{"formula": "BaSbP", "sg": "P2_1/m", "xc": "r²SCAN+rVV10", "ωp [eV]": 3.43, "Fermi velocity vF (rms) [×10⁵ m/s]": 6.97, "interconnect figure of merit ρλ [×10⁻¹⁶ Ω m²]": 34.0, "lowest plasma frequency ωp [eV]": 0.70, "largest intraband plasma frequency [eV]": 5.01, "resistivity scaling figure of merit ρλ for the best axis [×10⁻¹⁶ Ω m²]": 19.4}
{"formula": "ZrNiAl", "sg": "Pnma", "xc": "DFT-r2SCAN", "ωp [eV]": 3.40, "Fermi velocity vF (rms) [×10⁵ m/s]": 3.26, "interconnect figure of merit ρλ [×10⁻¹⁶ Ω m²]": 14.8, "lowest plasma frequency ωp [eV]": 2.58, "largest intraband plasma frequency [eV]": 4.55, "resistivity scaling figure of merit ρλ for the best axis [×10⁻¹⁶ Ω m²]": 8.59}